Computed values

rhombohedral ordered GeTe₀.₇₅Se₀.₂₅ (R3m) was studied in r2SCAN+rVV10, where its band center ε_5p − E_VBM of occupied Te states equals -3.27 eV, its number of electrons in occupied 4p states per Se atom equals 4.3 and its band center ε_4p − E_VBM of occupied Se states equals -3.72 eV.

tetragonal Ga₂Fe₅Si (P4/mmm) was studied in DFT (r2SCAN), where its formation energy per atom equals -0.05 eV/atom.

Within hybrid DFT (HSE06), monoclinic TaBiSr₂O₆ (C2/m) is found to have an optical dielectric constant of 4.68, an optical refractive index of 2.16, a birefringence Δn of 0.033, a normal-incidence reflectance below the band gap of 0.135 and an electronic dipole polarizability of 19.5 Å³ per formula unit.

The V_La defect in monoclinic GaLa₂N₃ (C2/c) (at (0.24, 0.21, 0.85), Wyckoff 8f, μi from equilibrium with the crystal's decomposition phases) was studied in r2SCAN with HSE06 band edges, where its formation energy E_f of the defect with charge 0 for a Fermi level at the top of the valence band equals 4.89 eV and its formation energy E_f of the defect with charge -3 for a Fermi level at the top of the valence band equals 7.73 eV.

orthorhombic TlRb₂GeBr₅ (Cmc2₁) was studied in r2SCAN+rVV10, where its number of electrons in occupied 4p states per Rb atom equals 6.0, its band center ε_4p − E_VBM of occupied Rb states equals -10.48 eV, its number of electrons in occupied 6s states per Tl atom equals 1.9, its band center ε_6s − E_VBM of occupied Tl states equals -4.34 eV, its number of electrons in occupied 6p states per Tl atom equals 0.8 and its number of electrons in occupied 4s states per Ge atom equals 1.9.

Within r2SCAN+rVV10, a Ti₅Te₄(110)/hexagonal BN(0001) stack, lattice match 2 is found to have a shortest nearest-neighbour distance across the interface of 3.46 angstrom and a dipole potential step across the interface of 0.292 eV.

monoclinic potassium metathiosilicate (K₂SiS₃) (C2/m) was studied in r2SCAN+rVV10, where its hole mass along the b-axis equals 2.4 m0, its effective hole mass along a direction tilted 11° from the normal to the a–b plane equals 2.5 m0 and its valence-band hole effective mass at an angle of 11° to a equals 5.9 m0.

triclinic Ni₂CuTeO₆ (P1) was studied in r2SCAN+U, where its Curie-Weiss temperature θCW equals -66 K.